Calculated properties

At the SevenNet-l3i5 (machine-learned potential) level, Al2PAs (space group R3m) shows a volume of the unit cell (hexagonal axes) of 264.1 Å³, a number of formula units Z of 3 and a volume per atom of 22.01 Å³.
At the r²SCAN level, monoclinic Cu$_2$PdGeO$_5$ (space group P2/m) shows a volume of the unit cell (18 atoms) of 191.2 Å³ and a volume per atom of 10.62 Å³.
At the HSE level, hexagonal Y$_3$AuIn$_5$ (space group P$\bar{6}$2m) shows a volume of the unit cell (Z = 1) of 221.0 Å³.
At the SevenNet-l3i5 (machine-learned potential) level, monoclinic Al$_3$GaN$_3$P (space group Pm) shows a volume of the unit cell of 102.1 Å³, a number of atoms in the cell of 8 and a volume per atom of 12.76 Å³.